Simulation summary

At the PET-MAD-S 1.6 (machine-learned potential) level, BiBaK (No. 194) shows an elastic stiffness c44 of 17.00 GPa, a νH of 0.233, a longitudinal wave velocity of the polycrystalline aggregate of 2.748 km s⁻¹, an aggregate shear-wave velocity VS of 1.621 km s⁻¹ and a Debye temperature from elastic wave velocities of 155.3 K.

At the DFT (r2SCAN) level, Cu3Sr (No. 194) shows a N(EF) of 0.38 per eV per atom.

At the DFT (r2SCAN) level, Tl3KF6 (No. 87) shows a hull distance of 17 meV atom⁻¹, a cohesive energy of the solid of 3.44 eV per atom, a density of 6.65 g/cc and a formation energy with SOC of -2.148 eV per atom.

At the DFT (r2SCAN) level, GaSO5H (No. 15) shows a hole mass 3° off the bc-plane normal of 1.7 m_e, a mh* (3° from c) of 3.5 m_e and a mh* (∥ b) of 3.7 m_e.

At the r²SCAN+U level, MnNiAg2O4 (No. 10) shows a phonon mean free path at 50% cumulative lattice thermal conductivity at 300 K (BTE, r2SCAN+U) of 40.6 nm and a four-phonon contribution to the total scattering rate of heat-carrying phonons at 300 K (BTE, r2SCAN+U) of 16.9 %.

At the DFT (PBEsol) level, Rb6OTe2 (No. 225) (lattice parameters set to Cs6OTe2 values) (remark: without LO-TO splitting) shows an ω_max(Γ) of 276 cm^-1.

According to DFT (r2SCAN), Ag3PtBa2 (No. 69) has an average volume of barium atoms by Bader partitioning of 27.6 Å^3, an average volume of platinum atoms by Bader partitioning of 32.5 Å^3 and an average volume of silver atoms by Bader partitioning of 27.5 Å^3.

At the DFT (r2SCAN) level, Al17Pd8Si4 (No. 88) shows a V/N of 15.3 Å3/atom.

At the DFT (r2SCAN) level, SrAg3Au (Cmcm) shows a spectral width of the hyperbolic regime of 0.00 eV and an average interband dielectric loss factor ε″ over the 800–2500 nm band of 32.

At the DFT (r2SCAN) level, AgPdCa3 (No. 14) shows a Pd-site Vzz of 5.97 ×10²¹ V/m², a palladium electric field gradient (EFG) asymmetry parameter of 0.74, a Pd quadrupolar coupling magnitude of 95.2 MHz, a highest Pd NQR frequency of 26.3 MHz, an Ag-site Vzz of -5.23 ×10²¹ V/m² and a silver electric field gradient (EFG) asymmetry parameter of 0.42.

According to DFT (r2SCAN), Rh3HoC (No. 221) has an ε″ (interband, 0.5 eV) of 19, an ε″ (interband, 0.75 eV) of 22, an ε″ (interband, 1 eV) of 24, an ε″ (interband, 1.25 eV) of 29, an ε″ (interband, 1.5 eV) of 24 and an ε″ (interband, 2 eV) of 21.

According to DFT (r2SCAN), CoGdC2 (No. 9) has a longitudinal wave velocity of the polycrystalline aggregate of 6.068 km s⁻¹, an aggregate shear-wave velocity VS of 3.350 km s⁻¹ and a Debye temperature from elastic wave velocities of 482.3 K.

At the DFT (r2SCAN) level, AgFe4Zr5 (No. 123) (remark: With all its spins parallel, the crystal lies 3.3 meV per spin above this order in r2SCAN, which is far less than in the model. So its spins don't follow the model, and none of these values can be relied on) shows a TN of 500 K, a mean-field estimate of the ordering temperature of 745 K and a Curie-Weiss temperature θCW of 611 K.

According to DFT (r2SCAN), AgSeF6 (Fm-3m) has a shear modulus of 12.7 GPa, a Young's modulus E of 35.2 GPa, a Poisson's ratio ν of 0.38, a density of 3.51 g/cc, a bulk modulus B of 49.5 GPa and a universal anisotropy factor AU of 10.

According to DFT (PBEsol), ordered Cd0.25Hg0.75Te (No. 121) ((100) plane strained biaxially by +1%) has an energy relative to the unstrained structure of 0.739 meV atom⁻¹ and an average in-plane stress (σxx + σyy)/2 (tensile > 0) of 0.358 GPa.

According to DFT (r2SCAN), a (001) slab of Mg2GeO4 (magnesium orthogermanate) (No. 70) (5.4 Å thick film) has a surface ionization potential (IP) of 6.87 eV.